Al6Ga2Mg (C2/m, No. 12) / r²SCAN / unscreened plasma energy of the conduction electrons 9.54 eV / minimum principal-axis bare plasma energy ħω_p,min 9.19 eV / energy of the lowest-lying plasmon 14.90 eV / localized surface plasmon resonance quality factor −ε_1/ε_2 at 633 nm 1.8 / solar absorptivity of the opaque material 10 % / VLT (10 nm film) 8 %